DFT results

| Formula | Method | Remark | Optical constant n at 633 nm |
|---|---|---|---|
| a-Ga$_2$O$_3$–ZnO–In$_2$O$_3$ (33.1 mol% Ga$_2$O$_3$, 52.9 mol% ZnO, 14 mol% In$_2$O$_3$) | r2SCAN with HSE06's shift | a learned potential made the glass | 2.003 |